FeMnSi2 in P2_1, monoclinic was studied in DFT-r2SCAN, where its D_calc equals 6.11 g cm⁻³, its signed distance to the hull of all other phases (positive above) equals 37 meV per atom, its energy of cohesion equals 4.60 eV/atom and its density of states at the Fermi energy equals 0.50 per eV per atom.

Within DFT-r2SCAN, Al2BC in P3m1 is found to have a D_calc of 2.79 g cm⁻³, a signed distance to the hull of all other phases (positive above) of 301 meV per atom, an energy of cohesion of 5.15 eV/atom and a density of states at the Fermi energy of 0.16 per eV per atom.

Within r²SCAN+rVV10, (SiO2)0.639(TiO2)0.314(Nb2O5)0.047 glass (remark: a learned potential made the glass) is found to have a material density of 2.720 g cm⁻³, a Young's modulus of 61.003 GPa, an average cation CN of 4.268, a mean bond length of 1.719 Å and a formation energy relative to the pure elements of -3.023 eV/atom.

Cs4Ge10La7Se14Th5 in P1, triclinic was studied in DFT-r2SCAN, where its D_calc equals 5.76 g cm⁻³, its signed distance to the hull of all other phases (positive above) equals 148 meV per atom, its energy of cohesion equals 4.82 eV/atom and its density of states at the Fermi energy equals 0.17 per eV per atom.

Within DFT-r2SCAN, B4Mg4O in P-3m1, trigonal is found to have a D_calc of 2.65 g cm⁻³, a signed distance to the hull of all other phases (positive above) of 65 meV per atom, an energy of cohesion of 4.54 eV/atom and a density of states at the Fermi energy of 0.24 per eV per atom.

Within r²SCAN+rVV10, MgCoSb6 in C2/m is found to have a D_calc of 6.34 g cm⁻³, a signed distance to the hull of all other phases (positive above) of 117 meV per atom, an energy of cohesion of 3.01 eV/atom and a density of states at the Fermi energy of 0.23 per eV per atom.

amorphous Al69Si26B5 oxide was studied in r²SCAN+rVV10 (remark: a learned potential made the glass), where its material density equals 2.84 g cm⁻³.

Hf0.64La0.25Zr0.11O1.058N0.545 glass was studied in r²SCAN+rVV10 (remark: a learned potential made the glass), where its material density equals 8.357 g cm⁻³, its Young's modulus equals 132.188 GPa, its average cation CN equals 6.039, its mean bond length equals 2.232 Å and its formation energy relative to the pure elements equals -3.013 eV/atom.

Within DFT-r2SCAN, In2Pd8Te in P4/mmm, tetragonal is found to have a D_calc of 10.78 g cm⁻³, a signed distance to the hull of all other phases (positive above) of -7 meV per atom, an energy of cohesion of 4.09 eV/atom and a density of states at the Fermi energy of 0.27 per eV per atom.

Within r²SCAN+rVV10, ordered YSe0.75S0.25 in Pm-3m, cubic is found to have a D_calc of 5.64 g cm⁻³, a signed distance to the hull of all other phases (positive above) of 29 meV per atom, an energy of cohesion of 5.65 eV/atom and a density of states at the Fermi energy of 0.48 per eV per atom.

MgS27Zn26 in F-43m, cubic was studied in r²SCANh, where its D_calc equals 4.04 g cm⁻³ and its signed distance to the hull of all other phases (positive above) equals 3 meV per atom.

O3RuSr in C222_1, orthorhombic was studied in DFT-r2SCAN, where its D_calc equals 6.21 g cm⁻³. Experimentally, O3RuSr (orthorhombic, Pnma) has a density of 6.484 g/cm³.

Within DFT-PBEsol, face-centered cubic Pd is found to have a D_calc of 12.16 g cm⁻³, an average nearest-neighbor distance of 2.739 Å, a cell length a of 3.873 Å and a ⟨dNN⟩ (Pd site, 12-fold coordination) of 2.739 Å. Experiment gives it a density of 12.02 g/cm³ (cubic, 293 K) and a = 3.891 Å (fcc, powder, 298 K, X-ray diffraction).

Within DFT-r2SCAN, As4IrLa2Ni3 in P-4m2, tetragonal is found to have a D_calc of 8.98 g cm⁻³.

Within r²SCAN+rVV10, amorphous Si69Mg31 oxide (remark: a learned potential made the glass) is found to have a material density of 2.52 g cm⁻³.

Hf3Ir2Mo in Cmmm, orthorhombic was studied in DFT-r2SCAN, where its D_calc equals 16.11 g cm⁻³, its average nearest-neighbor distance equals 2.822 Å, its cell length a equals 4.576 Å, its lattice parameter b equals 13.74 Å, its unit cell dimension c equals 3.330 Å and its ⟨dNN⟩ (Hf site, 8-fold coordination) equals 2.831 Å.

Ag8Ba in Cmcm, orthorhombic was studied in DFT-PBEsol, where its D_calc equals 8.53 g cm⁻³, its signed distance to the hull of all other phases (positive above) equals 55 meV per atom and its density of states at the Fermi energy equals 0.29 per eV per atom.

Within r²SCAN+rVV10, In24ORa28Se19 in Cm, monoclinic is found to have a D_calc of 6.75 g cm⁻³, a signed distance to the hull of all other phases (positive above) of 31 meV per atom, an energy of cohesion of 3.74 eV/atom and a density of states at the Fermi energy of 0.11 per eV per atom.

Within DFT-r2SCAN, In2STe2 in Cc, monoclinic (remark: doubtful: two programs disagree under PBEsol) is found to have a D_calc of 4.986 g cm⁻³.

glassy Zr56Ti33Si11 was studied in DFT-r2SCAN (remark: a learned potential made the glass), where its material density equals 5.75 g cm⁻³.

Within DFT-r2SCAN, AsGe16MoSi31Sn15 in P1, triclinic is found to have a D_calc of 4.30 g cm⁻³, a signed distance to the hull of all other phases (positive above) of 162 meV per atom and an energy of cohesion of 3.99 eV/atom.

CsO3Sb in Ima2, orthorhombic (NM calculation) was studied in r²SCAN+rVV10, where its D_calc equals 6.40 g cm⁻³ and its energy of cohesion equals 4.09 eV/atom.

Within DFT-r2SCAN, Au2MoO6Pt in C2, monoclinic is found to have a D_calc of 8.53 g cm⁻³, a signed distance to the hull of all other phases (positive above) of 44 meV per atom and an energy of cohesion of 4.52 eV/atom.

LaZrRh in I4/mmm was studied in r²SCAN+rVV10, where its D_calc equals 7.60 g cm⁻³, its signed distance to the hull of all other phases (positive above) equals 105 meV per atom, its energy of cohesion equals 5.85 eV/atom and its density of states at the Fermi energy equals 0.82 per eV per atom.